DFT results

With r2SCAN, we obtain for Au₂ZrMg in Fm3̄m a zirconium 4d occupation number per atom of 3.4, a centroid of the occupied Zr 4d PDOS (EF = 0) of -2.49 eV, a gold 5d occupation number per atom of 9.6 and a centroid of the occupied Au 5d PDOS (EF = 0) of -5.14 eV.

Calculations on Li2O in Fm-3m (on the r2SCAN structure) with G0W0 from r2SCAN yield a calculated minimum direct band gap of 8.73 eV.